DFT results

1. tetragonal MgHg₂CdTe₄ (No. 121): r2SCAN+rVV10 vibrational entropy at 50 K 98.4 J/(mol K), vibrational entropy at 100 K 191.2 J/(mol K), vibrational entropy at 200 K 312.0 J/(mol K), vibrational entropy at 298 K 388.0 J/(mol K), vibrational entropy at 600 K 525.6 J/(mol K), vibrational entropy at 1000 K 627.2 J/(mol K)
2. orthorhombic Ba₂CaBi₂ (No. 36): r2SCAN+rVV10 vibrational entropy at 50 K 59.5 J/(mol K), vibrational entropy at 100 K 125.0 J/(mol K), vibrational entropy at 200 K 204.0 J/(mol K), vibrational entropy at 298 K 252.5 J/(mol K), vibrational entropy at 600 K 339.0 J/(mol K), vibrational entropy at 1000 K 402.5 J/(mol K)
3. hexagonal DyPdPb (No. 189): r2SCAN meta-GGA vibrational entropy at 50 K 25.5 J/(mol K), vibrational entropy at 100 K 63.3 J/(mol K), vibrational entropy at 200 K 110.7 J/(mol K), vibrational entropy at 298 K 139.8 J/(mol K), vibrational entropy at 600 K 191.4 J/(mol K), vibrational entropy at 1000 K 229.5 J/(mol K)
4. SrPdO3 (Cmcm): r2SCAN meta-GGA vibrational entropy at 50 K 4.5 J/(mol K), vibrational entropy at 100 K 21.0 J/(mol K), vibrational entropy at 200 K 60.5 J/(mol K), vibrational entropy at 298 K 95.5 J/(mol K), vibrational entropy at 600 K 171.5 J/(mol K), vibrational entropy at 1000 K 232.5 J/(mol K)